DFT results

(C2H6)(CH4)(HCl)2(PCl2F) (P-1) by r2SCAN+rVV10 -> G 2 GPa, E 6 GPa
GeAsTe (#52) by r2SCAN+rVV10 -> G 12.9 GPa, E 32.3 GPa, Poisson's coefficient ν 0.25, density 5.17 g/cm3, B 16.0 GPa, universal anisotropic index 5.0
NiCu2Zn5 (I4/mmm) by r2SCAN -> G 41.4 GPa, E 113 GPa, Poisson's coefficient ν 0.36, density 8.51 g/cm3, B 134 GPa, universal anisotropic index 5.7
Pt₂GeO₆ (#12) by r2SCAN+rVV10 -> G 57.0 GPa, E 142 GPa, Poisson's coefficient ν 0.24, density 9.02 g/cm3, B 53.3 GPa, universal anisotropic index 9.4
Ce₂O₂(CN₂) (#164) by r2SCAN -> G 21 GPa, E 59 GPa
Ti₄MoC₅ (#166) by r2SCAN -> G 207 GPa, E 499 GPa
YNi₄Ga₈ (#139) by r2SCAN -> G 70.0 GPa, E 178 GPa, Poisson's coefficient ν 0.27, density 7.94 g/cm3, B 131 GPa, universal anisotropic index 0.04
Ca2VIr3 (P63/mmc) by r2SCAN -> G 60.1 GPa, E 160 GPa, Poisson's coefficient ν 0.33, density 11.2 g/cm3, B 159 GPa, universal anisotropic index 0.81
Y₃Pt₂AuZn₃ (#189) by r2SCAN -> G 34.2 GPa, E 92.7 GPa, Poisson's coefficient ν 0.35, density 9.79 g/cm3, B 106 GPa, universal anisotropic index 0.27
NiPtHfO₆ (#102) by r2SCAN+U -> G 74.3 GPa, E 194 GPa, Poisson's coefficient ν 0.31, density 8.68 g/cm3, B 167 GPa, universal anisotropic index 1.9
Ca3Ir4Sn4 (I-43m) by r2SCAN -> G 28.5 GPa, E 78.8 GPa, Poisson's coefficient ν 0.38, density 8.83 g/cm3, B 111 GPa, universal anisotropic index 0.71
Mg₂NiCuGe₂ (#72) by r2SCAN -> G 40.6 GPa, E 105 GPa, Poisson's coefficient ν 0.30, density 5.48 g/cm3, B 86.2 GPa, universal anisotropic index 0.13
CuAsF5 (C2/c) by r2SCAN+rVV10 -> G 14.5 GPa, E 37.2 GPa, Poisson's coefficient ν 0.28, density 4.25 g/cm3, B 25.0 GPa, universal anisotropic index 4.4
La3NiO (Pnma) by r2SCAN -> G 24 GPa, E 63 GPa
NiAl₃O₅ (#47) by r2SCAN+U -> G 39 GPa, E 110 GPa
SmFeC2 (Amm2) by r2SCAN -> G 92.7 GPa, E 230 GPa, Poisson's coefficient ν 0.24, density 7.30 g/cm3, B 143 GPa, universal anisotropic index 0.32